Simulation summary

We ran r²SCAN+rVV10 on Nb₃V₅O₂₀ (P4) and found that its cell volume (Z = 1) is 350.0 Å³ and its volume per atom is 12.50 Å³. We ran GGA-PBEsol on SrCoNiP₂ (I4̄m2) and found that its volume of the conventional unit cell (10 atoms) is 160.6 Å³. When Y2CrO6 (I-42m) is calculated with r²SCAN, the unit-cell volume is 243.4 Å³ and the number of atoms in the cell is 18. When Hf6IrAl2 (P-62m) is calculated with r²SCAN, the unit cell volume is 180.6 Å³ and the number of atoms in the cell is 9. We ran MACE-MPA-0 (machine-learned potential) on ScInN₂ (C2/m) and found that its cell volume V is 195.3 Å³, its number of formula units Z is 4 and its volume per atom is 12.21 Å³. When Hg₂Zn₂S₃Te (R3m) is calculated with SOGGA, the conventional cell volume (hexagonal axes) is 573.1 Å³, the number of formula units Z is 3 and the volume per atom is 23.88 Å³. We ran Stillinger-Weber (force field) on Hg₄ZnSe₅ (R3m) and found that its cell volume (hexagonal axes) is 807.8 Å³, its number of formula units Z is 3 and its volume per atom is 26.93 Å³. We ran r²SCAN on Zr₁₀Al₆O (P3̄1m) and found that its unit-cell volume (Z = 1) is 329.6 Å³. When Mg₂Cd₂S₃Te (Cmmm) is calculated with HSE, the volume of the unit cell (16 atoms) is 338.8 Å³. We ran r²SCAN on Ba₃Mn₃O₇ (C2/c) and found that its cell volume is 758.7 Å³, its number of atoms in the cell is 52 and its volume per atom is 14.59 Å³. When TiNiGe (P6̄m2) is calculated with r²SCAN, the volume of the conventional unit cell (3 atoms) is 40.98 Å³ and the volume per atom is 13.66 Å³. We ran GGA-PBEsol on Y₂O₃ (R3̄c) and found that its cell volume (hexagonal axes, 30 atoms) is 428.4 Å³.